Computed values

r2SCAN+rVV10 gives AlAs4In3 (space group P-43m, #215) a shear modulus of 31.7 GPa, a Young's modulus of 81.7 GPa, a Poisson ratio of 0.29, a density of 5.23 g/cm³, a hydrostatic bulk modulus of 64.3 GPa and a universal anisotropy index of 0.65.
r²SCAN gives S5Sc6 (space group C2/m, #12) a shear modulus of 52.4 GPa, a Young's modulus of 133 GPa, a Poisson ratio of 0.27, a density of 3.48 g/cm³, a hydrostatic bulk modulus of 95.7 GPa and a universal anisotropy index of 0.71.
r²SCAN gives Ti3RhGa2 (space group P4/mmm) a shear modulus of 70.1 GPa, a Young's modulus of 181 GPa, a Poisson ratio of 0.29, a density of 6.96 g/cm³, a hydrostatic bulk modulus of 141 GPa and a universal anisotropy index of 0.16.
r2SCAN+rVV10 gives As2Cu2Se5 (space group C2/m, #12) a shear modulus of 16.0 GPa, a Young's modulus of 41.2 GPa, a Poisson ratio of 0.29, a density of 5.38 g/cm³, a hydrostatic bulk modulus of 28.5 GPa and a universal anisotropy index of 2.3.
r2SCAN+rVV10 gives C12H8BrFO (space group Cc, #9) a shear modulus of 3.2 GPa, a Young's modulus of 8.8 GPa, a Poisson ratio of 0.38, a density of 1.80 g/cm³, a hydrostatic bulk modulus of 11.6 GPa and a universal anisotropy index of 2.0.
r²SCAN gives Cu2Pd (space group I4/mmm, #139) a shear modulus of 44.4 GPa, a Young's modulus of 123 GPa, a Poisson ratio of 0.38, a density of 10.2 g/cm³, a hydrostatic bulk modulus of 170 GPa and a universal anisotropy index of 11.
r²SCAN predicts that Ag2In2S6Si (space group Cc, #9) has a shear modulus of 17.6 GPa, a Young's modulus of 45.7 GPa, a Poisson ratio of 0.30, a density of 4.34 g/cm³, a hydrostatic bulk modulus of 38.0 GPa and a universal anisotropy index of 0.26. In experiments on it, the density is 4.443 g/cm³ (monoclinic, X-ray density).
r²SCAN gives BaGa3Ir (space group Imma, #74) a shear modulus of 41.0 GPa, a Young's modulus of 106 GPa, a Poisson ratio of 0.29, a density of 8.06 g/cm³, a hydrostatic bulk modulus of 83.9 GPa and a universal anisotropy index of 3.0.
r²SCAN gives Ca5Sn3 (space group I4/mcm, #140) a shear modulus of 25.2 GPa, a Young's modulus of 60.8 GPa, a Poisson ratio of 0.21, a density of 3.61 g/cm³, a hydrostatic bulk modulus of 33.9 GPa and a universal anisotropy index of 0.46.
r²SCAN predicts that K8Sb2Se (space group P3m1, #156) has a shear modulus of 7 GPa and a Young's modulus of 18 GPa.
r²SCAN gives As4CoCr3 (space group P2/m, #10) a shear modulus of 62.1 GPa, a Young's modulus of 157 GPa, a Poisson ratio of 0.26, a density of 6.70 g/cm³, a hydrostatic bulk modulus of 110 GPa and a universal anisotropy index of 0.57.
r2SCAN+U predicts that KO8S2V (space group R-3, #148) has a shear modulus of 26.1 GPa, a Young's modulus of 59.2 GPa, a Poisson ratio of 0.13, a density of 2.97 g/cm³, a hydrostatic bulk modulus of 21.5 GPa and a universal anisotropy index of 2.8.